r2SCAN meta-GGA gives ZnSnF4 in #1 an electron density of states mass of 1.6 m_e, an effective density of conduction states at 300 K of 5e+19 per cm³, a distance to the next conduction band of 0.33 eV, a hole mass of 2.0 m_e, a hole density of states mass of 4.2 m_e and an effective density of valence states at 300 K of 2.2e+20 per cm³.
r2SCAN meta-GGA predicts that Na2ZrS3 in C2/m has an electron density of states mass of 0.90 m_e, an effective density of conduction states at 300 K of 2.1e+19 per cm³, a distance to the next conduction band of 0.22 eV, a hole mass of 1.0 m_e, a hole density of states mass of 1.6 m_e and an effective density of valence states at 300 K of 5e+19 per cm³.
r²SCAN+rVV10 gives C2H12Cl2N8O10Sr in #2 an electron density of states mass of 0.76 m_e, an effective density of conduction states at 300 K of 1.7e+19 per cm³, a distance to the next conduction band of 0.55 eV, a hole density of states mass of 21 m_e, an effective density of valence states at 300 K of 2.4e+21 per cm³ and a distance to the next valence band of 0.00 eV.
r²SCAN+U gives Rb2Ce2Fe4O9 in #65 an electron density of states mass of 2.8 m_e, an effective density of conduction states at 300 K of 1.2e+20 per cm³, a distance to the next conduction band of its spin of 0.37 eV, a hole density of states mass of 25 m_e, an effective density of valence states at 300 K of 3.1e+21 per cm³ and a distance to the next valence band of its spin of 0.00 eV.